DFT results

At the r2SCAN+rVV10 level, triclinic C12H32Se2Si4 (P-1) shows an elastic constant C45 of -1.1 GPa, an elastic constant C46 of -1.0 GPa and an elastic constant C56 of -0.2 GPa.
At the r2SCAN+U level, orthorhombic hexavanadium tridecaoxide (Fmmm) shows an elastic constant C11 of 359 GPa, an elastic constant C12 of 161 GPa, an elastic constant C13 of 127 GPa, an elastic constant C22 of 339 GPa, an elastic constant C23 of 103 GPa and an elastic constant C33 of 217 GPa.
According to r2SCAN+rVV10, monoclinic C13H9AgN4O3 (Cc) has an elastic constant C44 of 6.2 GPa, an elastic constant C55 of 9.3 GPa, an elastic constant C66 of 13.2 GPa, an elastic constant C15 of 11.0 GPa, an elastic constant C25 of 3.5 GPa and an elastic constant C35 of 1.3 GPa.
At the r²SCAN level, orthorhombic AlPtRuSc (Pmmm) shows an elastic constant C44 of 125 GPa, an elastic constant C55 of 98.8 GPa and an elastic constant C66 of 79.4 GPa.
At the r²SCAN level, Co4SnS8 (F-43m) shows an elastic constant C11 of 117 GPa, an elastic constant C12 of 64.8 GPa and an elastic constant C44 of 53.5 GPa.
At the r²SCAN level, V2B (I4/mcm) shows an elastic constant C11 of 521 GPa, an elastic constant C12 of 94.5 GPa, an elastic constant C13 of 153 GPa, an elastic constant C33 of 457 GPa, an elastic constant C44 of 235 GPa and an elastic constant C66 of 215 GPa.
According to r²SCAN, Nb6VFe (I4/mmm) has an elastic constant C11 of 219 GPa, an elastic constant C12 of 140 GPa, an elastic constant C13 of 123 GPa, an elastic constant C33 of 269 GPa, an elastic constant C44 of 36.5 GPa and an elastic constant C66 of 65.6 GPa.
At the r²SCAN level, tetragonal Al2Ni9Si (P4/mmm) shows an elastic constant C11 of 297 GPa, an elastic constant C12 of 171 GPa, an elastic constant C13 of 172 GPa, an elastic constant C33 of 298 GPa, an elastic constant C44 of 151 GPa and an elastic constant C66 of 150 GPa.
According to r2SCAN+U, orthorhombic NiCu2YSr2O7 (Ima2) has an elastic constant C11 of 192 GPa, an elastic constant C12 of 76.7 GPa, an elastic constant C13 of 73.4 GPa, an elastic constant C22 of 240 GPa, an elastic constant C23 of 89.4 GPa and an elastic constant C33 of 263 GPa.
According to r²SCAN, YMg6Al (Amm2) (remark: elastically unstable) has an elastic constant C44 of -31.6 GPa, an elastic constant C55 of 22.0 GPa and an elastic constant C66 of 9.6 GPa.
According to r²SCAN, AgBi2ScS5 (Cmc21) has an elastic constant C44 of 16.5 GPa, an elastic constant C55 of 6.3 GPa and an elastic constant C66 of 24.7 GPa.
At the r²SCAN level, LaMgPtAl (C2/m) shows an elastic constant C44 of 58.5 GPa, an elastic constant C55 of 33.9 GPa, an elastic constant C66 of 20.8 GPa, an elastic constant C15 of -6.1 GPa, an elastic constant C25 of 5.1 GPa and an elastic constant C35 of -3.7 GPa.
At the r²SCAN level, orthorhombic AlGa2Sc6 (Immm) shows an elastic constant C11 of 130 GPa, an elastic constant C12 of 41.2 GPa, an elastic constant C13 of 44.6 GPa, an elastic constant C22 of 129 GPa, an elastic constant C23 of 47.2 GPa and an elastic constant C33 of 131 GPa.
At the r²SCAN level, orthorhombic Ga2RhLaSi (Imm2) shows an elastic constant C44 of 47.9 GPa, an elastic constant C55 of 33.6 GPa and an elastic constant C66 of 43.8 GPa.
At the r2SCAN+rVV10 level, triclinic V2ZnO2F8 (P-1) shows an elastic constant C44 of 11.9 GPa, an elastic constant C55 of 6.0 GPa, an elastic constant C66 of 32.2 GPa, an elastic constant C14 of 3.3 GPa, an elastic constant C15 of 0.4 GPa and an elastic constant C16 of -7.4 GPa.
According to r²SCAN, monoclinic PtCuSr3O6 (C2/c) has an elastic constant C44 of 54.9 GPa, an elastic constant C55 of 72.5 GPa, an elastic constant C66 of 49.1 GPa, an elastic constant C15 of 11.9 GPa, an elastic constant C25 of -2.9 GPa and an elastic constant C35 of -4.5 GPa.
According to r²SCAN, monoclinic Au3Pt2Pd4 (C2/m) has an elastic constant C46 of 0.0 GPa.
At the r²SCAN level, tetragonal GaMnTi2 (P4/mmm) shows an elastic constant C11 of 279 GPa, an elastic constant C12 of 94.7 GPa, an elastic constant C13 of 123 GPa, an elastic constant C33 of 216 GPa, an elastic constant C44 of 92.0 GPa and an elastic constant C66 of 101 GPa.
According to r2SCAN+rVV10, orthorhombic SnSrO2 (Pmmn) (remark: elastically unstable) has an elastic constant C11 of 72.2 GPa, an elastic constant C12 of 36.5 GPa, an elastic constant C13 of 10.6 GPa, an elastic constant C22 of 137 GPa, an elastic constant C23 of 13.9 GPa and an elastic constant C33 of 48.0 GPa.
At the r2SCAN+U level, BaCuFeF7 (C2) shows an elastic constant C11 of 130 GPa, an elastic constant C12 of 38.8 GPa, an elastic constant C13 of 47.7 GPa, an elastic constant C22 of 103 GPa, an elastic constant C23 of 59.9 GPa and an elastic constant C33 of 79.8 GPa.
According to r²SCAN, vysotskite (palladium sulfide) (P42/m) has an elastic constant C11 of 181 GPa, an elastic constant C12 of 94.3 GPa, an elastic constant C13 of 91.8 GPa, an elastic constant C33 of 202 GPa, an elastic constant C44 of 25.9 GPa and an elastic constant C66 of 43.3 GPa.
At the r²SCAN level, orthorhombic LaSiF (Cmcm) shows an elastic constant C44 of 70.0 GPa, an elastic constant C55 of 61.5 GPa and an elastic constant C66 of 62.1 GPa.
According to r²SCAN, cubic Zn16Ni7Sc6 (Fm-3m) has an elastic constant C11 of 151 GPa, an elastic constant C12 of 102 GPa and an elastic constant C44 of 78.7 GPa.
At the r²SCAN level, orthorhombic Al4ZnAg3 (Pmn21) shows an elastic constant C11 of 121 GPa, an elastic constant C12 of 76.5 GPa, an elastic constant C13 of 75.5 GPa, an elastic constant C22 of 185 GPa, an elastic constant C23 of 79.5 GPa and an elastic constant C33 of 115 GPa.